Calculated properties

compound  space group  system  method  remark  result
RbBr(110)/CdSnAs2(110) stack  -  -  r2SCAN+rVV10 with HSE06 band edges  -  valence-band offset (RbBr minus CdSnAs2) -2.69 eV; conduction-band offset (RbBr minus CdSnAs2) 2.48 eV
Mg2SiGeO6  C2/m  1/1 SL  DFT-PBEsol  -  atomic volume 8.7 Å^3/atom
LaTeF  P63/mmc  free holes  HSE06 + SOC  -  Seebeck coefficient at room temperature and a carrier concentration of 1e+18 cm⁻³ 394 uV/K; Seebeck coefficient at room temperature and a carrier concentration of 1e+19 cm⁻³ 206 uV/K; Seebeck coefficient at room temperature and a carrier concentration of 1e+20 cm⁻³ 74 uV/K; Seebeck coefficient at room temperature and a carrier concentration of 1e+21 cm⁻³ 38 uV/K
AlSiP  R3m  plane: (0 1 2), donors: 5, acceptors: 5, bias: 0.3  HSE06 with spin-orbit coupling  -  calculated offset of the lowest direct gap above the band gap 0.84 eV; m*_DOS,e (n side) 1.63 m_e
amorphous Si61B39 oxide  -  -  r2SCAN+rVV10  a learned potential made the glass  mass per unit volume 2.114 g/cm³; Young's modulus E 46.713 GPa; mean cation coordination number 3.602; bond length (mean) 1.537 Å; formation energy E_f -2.816 eV/atom
HgZn3SeTe3  R3m  pressure: 3 GPa  PET-MAD-S 1.6 (machine-learned potential)  -  atomic volume 27.1 Å^3/atom
W-Mo compound W5Mo4  I4/mmm  under biaxial strain of -3% in the (100) plane  EAM (force field)  -  lowest ω_opt(Γ) (< 0 if imaginary) 112.0 cm^-1
BaRh2GaAs  I4mm  +0.5% biaxial strain in the (100) plane  PBEsol+DMFT  -  largest paramagnetic-state d-shell local moment at long times 0.039 Bohr magnetons; maximum equal-time d-shell moment 1.174 Bohr magnetons; m*/m_band 1.067
Sc-Co-Cu-Zn compound Sc2Co2CuZn5  P4/mbm  -  DFT (r2SCAN)  -  mean Bader charge on scandium atoms 1.50 e; mean Bader charge on cobalt atoms -0.73 e; mean Bader charge on copper atoms -0.22 e; mean Bader charge on zinc atoms -0.26 e
La4N2Te3  C2/m  -  r2SCAN+rVV10  -  La a-axis RMS displacement at 298 K 0.095 Å; La rms displacement from equilibrium along b, ⟨u_b²⟩^(1/2), at 298 K 0.092 Å; root mean square atomic displacement (La, ∥ c, 298 K) 0.092 Å; N a-axis RMS displacement at 298 K 0.100 Å; N rms displacement from equilibrium along b, ⟨u_b²⟩^(1/2), at 298 K 0.098 Å; root mean square atomic displacement (N, ∥ c, 298 K) 0.093 Å
Sc6Ge2BiTe3  C2/m  -  DFT (r2SCAN)  -  absorption cross section per unit volume of a small sphere in water from 400 to 700 nm 14 μm²/μm³; absorption cross section per unit volume of a small sphere in water from 700 to 1350 nm 4.0 μm²/μm³
YMnF6 (yttrium manganese fluoride)  C2/c  -  r2SCAN+U  the magnetic order is undecided  largest site-resolved magnetic moment 3.29 Bohr magnetons; magnetic polarization J 0.00 T; energetic preference for ferromagnetism over the lowest-lying alternative ordering -0.3 meV per magnetic atom
krypton  P63/mmc  pressure: 1 GPa  r2SCAN+D3(BJ)  -  atomic volume 39.0 Å^3/atom
Lu-Ni-Ga compound Lu4NiGa12  Im-3m  -  DFT (r2SCAN)  -  ε2 at 3 eV excluding the intraband (Drude) term 19; ε2 at 5 eV excluding the intraband (Drude) term 7.2
BiScBr6 (bismuth scandium bromide)  C2  -  r2SCAN+rVV10  -  heat of formation -1.38 eV/atom
V-Ni compound V7Ni  Im-3m  -  DFT (r2SCAN)  -  crystal density 6.71 g/cm³
Pnma Ni2Ge(001) on I4/mmm Ba2ZrS4(001)  -  -  r2SCAN+rVV10  this method failed a lab check: work of separation  work of separation per unit area 1.48 J m-2
Y5Se (yttrium selenide)  Cm  -  DFT (r2SCAN)  -  magnetic polarization J 0.094 T; spin polarization at the Fermi level -20 %
InSiTe  R-3m  conduction electrons  HSE06 + SOC  -  Seebeck coefficient at 900 K and a carrier concentration of 1e+20 cm⁻³ -229 uV/K; Seebeck coefficient at 900 K and a carrier concentration of 1e+21 cm⁻³ -97 uV/K
FrTcF6 (francium technetium fluoride)  R-3m  -  DFT (r2SCAN)  -  electron density-of-states effective mass 6.7 m_e; effective conduction band density of states (300 K) 4.4e+20 cm^-3; spacing of the two lowest conduction bands in the spin channel of the CBM 4.15 eV; energy separation to the opposite-spin conduction band minimum 0.92 eV; hole effective mass mp* 28 m_e; effective hole mass for density of states calculations 13 m_e
Li2CaHfF8 (lithium calcium hafnium fluoride)  I-4  600 K  DFT (r2SCAN)  -  lattice thermal conductivity κL 2.2 W m⁻¹ K⁻¹; lattice contribution to thermal conductivity in the isotopically pure limit 2.2 W m⁻¹ K⁻¹; κph with boundary scattering for 100 nm grains 1.9 W m⁻¹ K⁻¹; lattice component of thermal diffusivity 0.63 mm²/s; isochoric volumetric heat capacity 3.47 MJ/(m³ K); specific-heat-weighted anharmonic phonon linewidth in percent of frequency 6.4
P-3m1 Hf2N2S(0001) on Fd-3m Ge(111)  -  -  r2SCAN+rVV10 with HSE06 band edges  -  valence-band offset (Hf2N2S minus Ge) -1.47 eV; conduction-band offset (Hf2N2S minus Ge) -0.392 eV
B4 zinc oxide  -  magnesium substitutional on zinc next to a magnesium substitutional on zinc  PBE0  -  E_bind for Mg_{Zn} (q = 0) + Mg_{Zn} (q = 0) → (Mg_{Zn}–Mg_{Zn}) (q = 0) (positive means attraction) -0.01 eV
In0.5625Al0.4375P/AlAs0.875P0.125 heterojunction, strained to In0.5625Al0.4375P (001)  -  -  HSE06 + SOC  -  valence-band offset (In0.5625Al0.4375P minus AlAs0.875P0.125) -0.153 eV; calculated Eg(In0.5625Al0.4375P) 2.185 eV; calculated Eg(AlAs0.875P0.125) 1.889 eV
Be2Ge2SbP3  C2  -  hybrid DFT (HSE06)  -  HSE06 Fermi surface complexity factor for electrons 1.4; smallest principal electron effective mass (HSE06) 0.28 m_e; HSE06 electron effective mass along the heaviest direction 0.99 m_e; minimum vertical separation between the two lowest conduction bands near the CBM (HSE06) 0.04 eV; assured electron complexity factor (HSE06) 1.4; assured electron density-of-states effective mass (HSE06) 0.50 m_e
Ti-Nb-Cu compound Ti2NbCu12  I4/m  -  DFT (r2SCAN)  -  crystal density 8.425 g/cm³; average nearest-neighbour interatomic distance 2.523 Å; lattice constant a 5.727 Å; unit-cell parameter c 11.43 Å; average distance from Nb to its 12 nearest neighbors 2.632 Å; average distance from Ti to its 12 nearest neighbors 2.608 Å
Sc-Ir-Cu-Al compound Sc3IrCu2Al3  P-62m  -  DFT (r2SCAN)  -  calculated band gap 0.00 eV
RhZnSn4  I4/mcm  -  DFT (r2SCAN)  -  (ρλ)_max (worst transport axis) 22.5 ×10⁻¹⁶ Ω m²
T2-MgAl2C2  -  -  DFT (r2SCAN)  -  energy above the convex hull 0.0 meV/atom; energy of cohesion 5.01 eV/atom; crystal density 2.98 g/cm³
RhHf2N2  I4/mmm  -  DFT (r2SCAN)  -  λ_dip (reflectance) 460 nm; reflectivity at the bottom of the spectral dip 25 %
RbTl2LaCl6 (rubidium thallium lanthanum chloride)  R3  -  r2SCAN + SOC  -  valence-band spin splitting 0.00 meV; conduction band spin-splitting energy 120 meV; conduction band spin splitting parameter αc 0.53 eV Å
Y2Nb4Ga3C3 (yttrium niobium gallium carbide)  C2/c  -  DFT (r2SCAN)  -  distance between the nearest niobium and carbon atoms 2.16 Å; distance between the nearest yttrium and carbon atoms 2.49 Å; Ga–Ga nearest-neighbor distance 2.81 Å